With DFT (r2SCAN), we obtain for Zn2HfSnO6 [R3] (superlattice with 2/2 periodicity) a cell volume per atom of 11 Å³ per atom. With PET-OMat-S (machine-learned potential), we obtain for ordered Zr0.5Ti0.5AuAl [C2/m] a cell volume per atom of 18 Å³ per atom. With HSE06+D3(BJ), we obtain for NbWSSe3 [P3m1] a cell volume per atom of 19 Å³ per atom. With DFT (r2SCAN), we obtain for VAgAu4 [Pmmm] a cell volume per atom of 17 Å³ per atom.